DFT results

formula, space group, system, theory, result
Cu3TiSe4, P-43m, -, DFT (r2SCAN), crystallographic density Dx 5.17 g/cm3; energy relative to the most stable decomposition products -18 meV/atom; E_coh 3.95 eV per atom; electronic density of states at the Fermi level N(EF) 1.10 per eV per atom
Cu1 La2 Pd1, "P21/m, no. 11", -, DFT (r2SCAN), lanthanum 5d occupation number per atom 2.2; occupied La 5d band centre relative to EF -1.89 eV; lanthanum 4f occupation number per atom 0.1; occupied La 4f band centre relative to EF -1.93 eV; palladium 4d occupation number per atom 9.2; occupied Pd 4d band centre relative to EF -3.44 eV
Mg3 N1 P1, "P4/mbm, no. 127", hole carriers, HSE06 + spin-orbit coupling, peak τ-scaled power factor σS²/τ at 300 K 6.7 ×10¹⁰ W/(m K² s); peak τ-scaled power factor σS²/τ at 600 K 19 ×10¹⁰ W/(m K² s); peak τ-scaled power factor σS²/τ at 900 K 46 ×10¹⁰ W/(m K² s)
thallium hexafluoroantimonate, "C2/m, no. 12", "biaxially strained by +1% in the (001) plane, cell otherwise fixed", sX-LDA, computed lowest direct band-gap energy E_dir 5.065 eV
Pd9 Sb1 Zr2, "P4/mmm, no. 123", -, DFT (r2SCAN), "L* 82; CIE 1976 a* coordinate -4; CIE 1976 b* coordinate -1; CIE 1976 a,b chroma 4"
sodium carbide, "I41/acd, no. 142", -, DFT (r2SCAN), computed electronic band gap 3.70 eV
Ga2 In4 Sr3, "C2/m, no. 12", -, DFT (r2SCAN), 46 component of the elastic stiffness tensor in Voigt notation -5.0 GPa
Ba2 Cu1 N1 Ru1, "P4/mmm, no. 123", -, r2SCAN+rVV10, volume per atom 24.3 Å^3/atom